First-principles data

* As2 Ba1 Pd2 in P2_1/m: DFT (r2SCAN) field gradient Vzz (Ba) -1.21 ×10²¹ V/m², field gradient's asymmetry (Ba) 0.37, quadrupole coupling size (Ba) 6.92 MHz, highest NQR line (Ba) 3.54 MHz
* AgCuCl6 in P-1: r2SCAN+rVV10 electron mass (along b) 1.3 m_e, electron mass (at 12° from [10−1]) 17 m_e
* N1 Ni1 Pd1 Sr2 in P4/mmm: DFT (r2SCAN) unscreened plasma energy of free electrons 3.21 eV, least unscreened plasma energy over polarisations 1.38 eV, lowest plasmon 4.45 eV, width of clear window above plasmon 0.00 eV, sunlight absorbed by an opaque piece 51 %, daylight through a 10 nm film 30 %
* largely disordered Mg3Ni on amorphous ZrO2 with 2 O/nm² between them: DFT (r2SCAN) (remark: a learned potential made the glass) work function of the parted electrode 3.728 eV, unrelaxed work of separation 3.512 J/m²